Task: estimate the r2SCAN+SOC result for K3In2Br5 (I4/mmm).
Answer: unit cell volume 723.1 Å³ and number of formula units Z 2

Q: What does LDA give for ZnNiCaSi2 (I-4m2, no. 119)?
A: The unit cell volume (Z = 2) is 154.2 Å³ and the volume per atom is 15.42 Å³.

Q: What does r2SCAN give for PtNiFeGe (Pmmm, no. 47)?
A: The conventional cell volume is 52.12 Å³ and the number of formula units Z is 1.

Task: estimate the PET-OMat-S (machine-learned potential) result for GaNiCo2Y4 (Pmm2, no. 25).
Answer: cell volume (8 atoms) 167.6 Å³

Task: estimate the r2SCAN result for MoNiPS2 (P3m1, no. 156).
Answer: volume of the unit cell (Z = 1) 82.70 Å³

Task: estimate the r2SCAN result for PtFeTa2 (P4/mmm, no. 123).
Answer: cell volume V (4 atoms) 61.12 Å³

Q: What does PBE give for ZrMo2O8 (zirconium(IV) molybdate) (C2/c, no. 15)?
A: The volume of the unit cell (44 atoms) is 594.4 Å³.

Q: What does PBE+D3 give for Na5PH2 (P4/mmm, no. 123)?
A: The unit-cell volume (8 atoms) is 175.9 Å³.

Task: estimate the PBEsol result for Sr2Ga2Bi (Cmmm).
Answer: unit cell volume 284.3 Å³, number of atoms in the cell 10 and volume per atom 28.43 Å³

Q: What does EAM (force field) give for Al4Ni7CuTi4 (P-43m, no. 215)?
A: The cell volume is 223.7 Å³ and the number of atoms in the cell is 16.

Q: What does HSE06 give for ordered Sn0.5Ge2.5Pb (Cmm2, no. 35)?
A: The volume of the unit cell is 458.0 Å³ and the number of atoms in the cell is 16.

Task: estimate the LDA result for ClF (chlorine monofluoride) (P21/c, no. 14).
Answer: unit-cell volume 128.0 Å³, number of atoms in the cell 8 and volume per atom 16.00 Å³

Task: estimate the vdW-DF3-opt2 result for AgLiPtSb (F-43m, no. 216).
Answer: cell volume 275.1 Å³, number of atoms in the cell 16 and volume per atom 17.19 Å³

Q: What does LDA give for TiS2 (titanium disulphide) (P-3m1, no. 164)?
A: The cell volume V is 52.15 Å³, the number of atoms in the cell is 3 and the volume per atom is 17.38 Å³.

Q: What does r2SCAN give for NiPdAu2Sb8 (I4/mmm)?
A: The conventional cell volume (Z = 2) is 593.5 Å³ and the volume per atom is 24.73 Å³.

Task: estimate the r2SCAN result for ordered Rb0.5Li0.5TlBr0.5Cl1.5 (Pm, no. 6).
Answer: unit cell volume 261.2 Å³ and number of atoms in the cell 8